Calculated properties

compound  symmetry  functional  unit cell volume [Å³]  number of atoms in the cell
hexagonal LaPdP  P6_3/mmc  r2SCAN meta-GGA  253.7  12